Simulation summary

Within r²SCAN and HSE06, Rb2Cu(H2P2O7)2·2H2O in P-1 is found to have a static εr of 5.2. orthorhombic Ca2ZnSSe2 in No. 36 was studied in GGA-PBEsol, where its static εr equals 9.2. Within GGA-PBEsol, AgIn2BiI6 in R3 is found to have a static εr of 19.2. Within r²SCAN+U and HSE06, MnF2 in Pbcn is found to have a static εr of 8.0. In experiments on unstrained TiO2 (rutile, P42/mnm), the static permittivity is 100 (298 K). α-PbO2-type TiO2 (-1% (001) biaxial strain) was studied in GGA-PBEsol, where its static εr equals 66.5. rhombohedral CdIn2SiO6 in No. 148 was studied in r²SCAN, where its static εr equals 14.3.